crystal; symmetry; method; bulk modulus [GPa]
tetragonal Ga4Ir5Nb; P4/mmm, tetragonal; DFT-r2SCAN; 256